compound & space group & functional & result \\
\hline
WPt₂Ni₂ & C2/m & DFT-HSE06 & volume of the unit cell (10 atoms) 132.7 Å³ \\
SnSi₂O₆ & C222 & DFT-PBE & conventional cell volume (Z = 2) 298.0 Å³; volume per atom 16.56 Å³ \\
KBeBO3 & P63/m & r2SCAN+rVV10 & volume of the conventional unit cell (12 atoms) 147.8 Å³; volume per atom 12.32 Å³ \\
Pb₂ZrHfO₆ & Amm2 & SevenNet-l3i5 (machine-learned potential) & volume of the conventional unit cell 298.0 Å³; number of atoms in the cell 20; volume per atom 14.90 Å³ \\
AlSb2PTe5 & P3m1 & rev-vdW-DF2 & conventional cell volume (9 atoms) 259.3 Å³ \\
Co3AuSi6 & R-3m & DFT-r2SCAN & unit cell volume (hexagonal axes) 402.6 Å³; number of atoms in the cell 30; volume per atom 13.42 Å³ \\
TlInAl2Po4 & P4/nbm & DFT-PBEsol & volume of the conventional unit cell 498.6 Å³; number of atoms in the cell 16; volume per atom 31.17 Å³ \\
MgCd₆S₇ & R3m & DFT-PBEsol & volume of the conventional unit cell (hexagonal axes, Z = 3) 1028 Å³ \\
CsCa₄Bi₃ & P4/mmm & DFT-PBE & unit-cell volume (8 atoms) 354.2 Å³ \\
α-cristobalite GeO2 & P41212 & DFT-r2SCAN & cell volume V 176.6 Å³; number of atoms in the cell 12 \\
NiAuPd₃Ga & P-6m2 & DFT-PBEsol & volume of the conventional unit cell 86.76 Å³; number of formula units Z 1; volume per atom 14.46 Å³ \\
Sr3NF3 & P21/m & DFT-HSE06 & unit-cell volume 262.3 Å³; number of formula units Z 2 \\